DFT results

zircon-type ZrSiO4, F-La pair (F_O–La_Zr)
functional: HSE06
remark: F_O–La_Zr(-2) has rearranged away from the named sites; the host may rearrange around F_O–La_Zr(-2)
total magnetic moment in charge state -2: 0 Bohr magnetons

Ca3AsCl3 (Pm-3m), Dy on Ca's site, in the growth that favours it most
functional: r²SCAN+rVV10 with HSE06 band edges
remark: further charges may be stable
formation energy (EF = Eg/2): 0.33 eV

ordered Hf0.25Zr0.75Sb0.5As0.5 (P3m1, no. 156)
functional: r²SCAN
DOS at EF with SOC: 0.26 per eV per atom

Ba2GaTaO6 (Fm-3m)
functional: r²SCAN
incompressibility: 172 GPa

La2CrMoO8 (lanthanum chromium molybdenum oxide) (C2, no. 5)
functional: PBEsol
remark: doubtful: the cell and its end members may not have kept one structure
mixing energy relative to LaMoO4 and LaCrO4 in the C2/c structure: -24.81 meV per atom

La4Hf3O12 (lanthanum hafnium oxide) (P-1, no. 2)
functional: r²SCAN
effective mass of electrons: 1.30 m0

C13H5F5O2 (P2_1, no. 4)
functional: r²SCAN+rVV10
per-atom electron population of the occupied F(2p) states: 5.2
barycentre of the filled part of the F 2p band referenced to the valence band edge Ev: -6.81 eV

Ti8AgAuAl6 (I4/mmm)
functional: MACE-MPA-0 (machine-learned potential)
lowest zone-center optical phonon frequency (negative if imaginary): 71.76 cm-1

Pb3SnBr6Cl2 (C2/m, no. 12)
functional: r²SCAN+rVV10 shifted to the HSE06 gap
index of refraction at 45° to the a-axis for a wavelength of 589 nm: 2.27
principal index of refraction at λ = 589 nm with vibration direction 41° from c: 2.37
refractive index nb at 589 nm: 2.38

monoclinic SiP2O7 (P21/c)
functional: r²SCAN
Si RMS displacement per axis at 0 K: 0.040 Å
P RMS displacement per axis at 0 K: 0.036 Å
O RMS displacement per axis at 0 K: 0.053 Å

intermetallic Zr6RuIr (I4/mmm, no. 139)
functional: r²SCAN
per-atom electron population of the occupied Zr(4d) states: 3.1
occupied Zr 4d band center relative to the Fermi level: -1.71 eV
per-atom electron population of the occupied Ru(4d) states: 7.4
occupied Ru 4d band center relative to the Fermi level: -2.57 eV
per-atom electron population of the occupied Ir(5d) states: 7.9
occupied Ir 5d band center relative to the Fermi level: -3.45 eV

YPt2Si (yttrium platinum silicide) (Pnma, no. 62)
functional: r²SCAN
Drude plasma energy ħΩ_p: 2.81 eV
rms Fermi velocity ⟨v_F²⟩^(1/2): 3.72 ×10⁵ m/s
bulk resistivity × electron mean free path: 24.8 ×10⁻¹⁶ Ω m²
minimum unscreened plasma frequency: 2.29 eV
largest principal plasma frequency: 3.07 eV
product of bulk resistivity and mean free path (ρ0λ) along the optimal axis: 21.1 ×10⁻¹⁶ Ω m²

intermetallic Zr4AuIn3 (P4/mmm, no. 123)
functional: PBEsol
cell volume per atom: 21 Å^3/atom

intermetallic Hf2VFeAl2 (Amm2, no. 38)
functional: r²SCAN
5d-projected local density of states at the Fermi level per eV per hafnium atom: 0.92
3d-projected local density of states at the Fermi level per eV per vanadium atom: 0.81
3d-projected local density of states at the Fermi level per eV per iron atom: 0.67
3p-projected local density of states at the Fermi level per eV per aluminum atom: 0.21

CsSmSiS4 (P2_12_12_1, no. 19), (011)-oriented surface, terminated by half a layer of S, with half a layer of Sm, S, Si, half a layer of S and S beneath, from the bulk band edges
functional: r²SCAN+rVV10
remark: 4f levels left out
E_vac − E_CBM: 2.9 eV

intermetallic MgInSn2 (P4/mmm, no. 123)
functional: r²SCAN
per-atom electron population of the occupied Sn(5p) states: 2.8
occupied Sn 5p band center relative to the Fermi level: -2.92 eV

orthorhombic Na2PtO2 (010)/cubic ScPtSb (110), coincidence cell 2
functional: r²SCAN+rVV10
work of separation: 1.38 J/m^2
shortest interatomic distance across the interface: 2.11 Å
interface dipole: -1.53 eV

EuUI6 (C2/c), (001) surface, ending in 3 I over EuU
functional: r²SCAN+rVV10
site-projected magnetic moment of the outermost Eu atoms: 6.70 Bohr magnetons
site-projected magnetic moment of the outermost U atoms: 2.27 Bohr magnetons

Mn4Co3Po (P4mm)
functional: r²SCAN
formation energy: -0.1 eV atom⁻¹

intermetallic YSn2 (Cmcm, no. 63)
functional: r²SCAN
Drude plasma energy ħΩ_p: 5.04 eV
rms Fermi velocity ⟨v_F²⟩^(1/2): 8.13 ×10⁵ m/s
bulk resistivity × electron mean free path: 16.6 ×10⁻¹⁶ Ω m²
minimum unscreened plasma frequency: 4.15 eV
largest principal plasma frequency: 5.97 eV
product of bulk resistivity and mean free path (ρ0λ) along the optimal axis: 12.4 ×10⁻¹⁶ Ω m²

Rh2VGe (Pmmn)
functional: r²SCAN
resistivity × MFP, worst axis: 28.0 ×10⁻¹⁶ Ω m²

PbAt2 (R-3m, no. 166)
functional: r²SCAN + SOC
VB spin splitting: 0.00 meV
valence-band spin-splitting coefficient α: 0.00 eV Å
conduction-band spin splitting: 0.00 meV
linear spin-splitting coefficient of the conduction band: 0.00 eV Å

PrIr3B2 (praseodymium iridium boride) (P6/mmm, no. 191)
functional: r²SCAN
(Vxx − Vyy)/Vzz at the B site: 0.00

Mo3ReS4Se4 (Imm2), W substituting for Mo (next to 4 S and 2 Se), 1 in 6
functional: GFN1-xTB (tight binding)
remark: doubtful: it relaxed to a cell whose proportions differ from the given one's by over 8%
DOS within ~0.4 eV of EF: 0.249 states/eV per atom